Computed values

- aluminium orthovanadate (AlVO4) (Cmcm), temperature: 600: r²SCAN κ_L along the highest-κ direction at 600 K (r2SCAN, BTE) 11.30 W/mK, Tr(κ_L)/3 of the isotopically pure material at 600 K (BTE, r2SCAN functional) 9.98 W/mK, r2SCAN BTE 4ph share of heat-carrying phonon scattering at T = 600 K 7 %, κ-weighted median phonon MFP (r2SCAN, BTE, 600 K) 17.3 nm
- LiNbO3-type MgTiO3 (R3c), temperature: 600: r²SCAN κ_L along the highest-κ direction at 600 K (r2SCAN, BTE) 6.18 W/mK, lowest directional κ_L at 600 K (r2SCAN, phonon BTE) 5.86 W/mK, max/min LTC anisotropy at 600 K (DFT-r2SCAN + BTE) 1.05, Tr(κ_L)/3 of the isotopically pure material at 600 K (BTE, r2SCAN functional) 6.10 W/mK, mean phonon Γ/ω at 600 K (r2SCAN BTE) 3.2 %, coherence fraction κ_C/(κ_P + κ_C) at 600 K from r2SCAN BTE calculations 14 %